Calculated properties

Formula & Symmetry & System & Functional & Result \\
\hline
LiRuF$_6$ & R$\bar{3}$ & - & SevenNet-l3i5 (machine-learned potential) & minimum optical phonon frequency ω$_{min}$ at the Γ point (imaginary modes negative) 33.84 cm^-1 \\
MnCo & Pmma & - & PBEsol & minimum optical phonon frequency ω$_{min}$ at the Γ point (imaginary modes negative) 159.1 cm^-1 \\
HfFe$_4$Au & F$\bar{4}$3m & - & r2SCAN & minimum optical phonon frequency ω$_{min}$ at the Γ point (imaginary modes negative) 112.2 cm^-1 \\
KAgO2 & C2/c & +1.5% biaxial strain in the (001) plane, other dimensions held & PBEsol & minimum optical phonon frequency ω$_{min}$ at the Γ point (imaginary modes negative) 90.67 cm^-1; mean high-frequency relative permittivity 3.772; n$_∞$ (orientational average) 1.942 \\
A15 vanadium-gallium & - & +5.4% [110]/[001] shear strain & PBEsol & minimum optical phonon frequency ω$_{min}$ at the Γ point (imaginary modes negative) 94.35 cm^-1 \\
rubidium potassium thallium iodide (RbK2TlI4) & P2/m, no. 10 & - & HSE06 & minimum optical phonon frequency ω$_{min}$ at the Γ point (imaginary modes negative) 24.85 cm^-1 \\
CsHI$_2$ & I4/mcm & - & MACE-MPA-0 (machine-learned potential) & minimum optical phonon frequency ω$_{min}$ at the Γ point (imaginary modes negative) 22.05 cm^-1 \\
TiZrIn & P6$_3$/mmc & - & PBEsol & minimum optical phonon frequency ω$_{min}$ at the Γ point (imaginary modes negative) 69.92 cm^-1; ρ$_{ph}$(300 K) in the ab plane 89.67 μΩ-cm; ρ$_{ph}$(300 K) along c 29.68 μΩ-cm; EPC constant λ 0.622; electron mean free path at 300 K 2.314 nm \\
NaLi$_3$Be$_2$S$_4$ & Cm & at 2 GPa & HSE06 & minimum optical phonon frequency ω$_{min}$ at the Γ point (imaginary modes negative) 95.14 cm^-1 \\
Mn$_2$SiSe$_4$ & Cmmm & - & HSE06 & minimum optical phonon frequency ω$_{min}$ at the Γ point (imaginary modes negative) 80.33 cm^-1 \\
omega-niobium & - & ε_[1$\bar{1}$00] = +1.5%, uniaxial & HSE06 & minimum optical phonon frequency ω$_{min}$ at the Γ point (imaginary modes negative) -162.0 cm^-1 \\
Sr$_2$TeI$_2$ & P$\bar{3}$m1 & (0001) biaxial strain, ε = +2% & PET-MAD-S 1.6+D3(BJ) (machine-learned potential) & minimum optical phonon frequency ω$_{min}$ at the Γ point (imaginary modes negative) 46.41 cm^-1 \\